First-principles data

[GGA-PBEsol] Ge2 Ni1 Pd1 [Pmn21, #31]: volume of the conventional unit cell = 116.5 Å³, number of formula units Z = 2
[GGA-PBEsol] Hf2 N3 V2 [I4/mmm, #139]: volume of the conventional unit cell = 156.7 Å³, number of atoms in the cell = 14
[r2SCAN+rVV10] Pd3PtAs8 [P21]: volume of the conventional unit cell (Z = 2) = 439.2 Å³, volume per atom = 18.30 Å³
[PET-OMAD-S (machine-learned potential)] Al1 As2 Ga2 In1 Sb2 [Pm, #6]: volume of the conventional unit cell (8 atoms) = 215.9 Å³
[BEEF-vdW] La1 Pd2 Sc1 [P4/mmm, #123]: volume of the conventional unit cell = 86.88 Å³, number of atoms in the cell = 4
[r2SCAN+rVV10] Br1 Cd1 S2 Sb1 [C2/m, #12]: volume of the conventional unit cell (Z = 4) = 490.4 Å³
[r2SCAN+rVV10] In2GaSn [P4/mmm]: volume of the conventional unit cell = 96.68 Å³, number of atoms in the cell = 4, volume per atom = 24.17 Å³
[EAM (force field)] L10 TiAl: volume of the conventional unit cell = 34.78 Å³, number of atoms in the cell = 2
[MACE-MPA-0 (machine-learned potential)] Nb1 Si2 V1 [Pmmm, #47]: volume of the conventional unit cell = 58.10 Å³, number of formula units Z = 1
[r2SCAN-L] Nb1 O4 V1 [Pmc21, #26]: volume of the conventional unit cell = 146.2 Å³, number of formula units Z = 2, volume per atom = 12.19 Å³
[PET-OMat-S (machine-learned potential)] As1 Mn1 [Fm-3m, #225]: volume of the conventional unit cell = 137.3 Å³, number of formula units Z = 4
[r2SCAN+U+rVV10] Bi2 Fe2 O5 [P-3, #147]: volume of the conventional unit cell (Z = 6) = 755.5 Å³, volume per atom = 13.99 Å³
[PET-OMat-S (machine-learned potential)] Al6 Eu2 Mg1 Zn1 [C222, #21]: volume of the conventional unit cell = 433.5 Å³, number of atoms in the cell = 20, volume per atom = 21.67 Å³
[HSE06+D3] Br1 F47 N8 O16 P8 [Cmm2, #35]: volume of the conventional unit cell = 2090 Å³, number of formula units Z = 2
[HSE] Bi2 Ge2 Te5 [P1, #1]: volume of the conventional unit cell (Z = 1) = 299.4 Å³
[r²SCAN] Au1 Cu1 Ge2 La2 Zn4 [Amm2, #38]: volume of the conventional unit cell (Z = 2) = 389.0 Å³
[PBE+D3(BJ)] hexagonal diamond Sn [P63/mmc, #194]: volume of the conventional unit cell (4 atoms) = 141.3 Å³
[r²SCAN] BaAgAuZn [R3m]: volume of the conventional unit cell (hexagonal axes) = 309.8 Å³, number of formula units Z = 3
[r²SCAN] O8 Si3 Sn1 [C2/m, #12]: volume of the conventional unit cell = 210.3 Å³, number of formula units Z = 2, volume per atom = 8.761 Å³
[HSE06+D3] wurtzite CdSe: volume of the conventional unit cell (4 atoms) = 111.0 Å³
[r²SCAN] Se4 Ti5 [I4/m, #87]: volume of the conventional unit cell = 332.3 Å³, number of atoms in the cell = 18
[MACE-MPA-0 (machine-learned potential)] S1 Te2 Zn3 [I-4m2, #119]: volume of the conventional unit cell (Z = 2) = 318.8 Å³, volume per atom = 26.56 Å³
[r²SCAN] CuAu-ordered GaAlN2: volume of the conventional unit cell = 43.65 Å³, number of formula units Z = 1, volume per atom = 10.91 Å³
[MACE-MPA-0 (machine-learned potential)] ordered Mg0.5Cd0.5Co [P4/mmm, #123] (remark: not the ground state): volume of the conventional unit cell (4 atoms) = 59.75 Å³
[PBE0] KPb2Cl5 [P21/c] (remark: it relaxed far from the starting structure): volume of the conventional unit cell = 914.2 Å³, number of formula units Z = 4
[GGA-PBEsol] Te3 Ti1 [P4/mmm, #123]: volume of the conventional unit cell (Z = 1) = 109.8 Å³, volume per atom = 27.45 Å³
[GGA-PBEsol] Bi2 Ca1 Mg5 N2 [I4/mmm, #139]: volume of the conventional unit cell (Z = 2) = 357.1 Å³
[r2SCAN0] O4 Sn2 Ti1 [P42/mbc, #135]: volume of the conventional unit cell = 423.9 Å³, number of formula units Z = 4
[MACE-MPA-0 (machine-learned potential)] Bi1 Cr1 Pt6 [P4/mmm, #123]: volume of the conventional unit cell (8 atoms) = 132.7 Å³
[r2SCAN+U] Ga3 Mn1 O6 [P-1, #2]: volume of the conventional unit cell (Z = 2) = 215.2 Å³
[GGA-PBEsol] Al4CO4 [Cmc21]: volume of the conventional unit cell (36 atoms) = 449.4 Å³
[r2SCAN+D4] cubic FeGe: volume of the conventional unit cell = 101.4 Å³, number of formula units Z = 4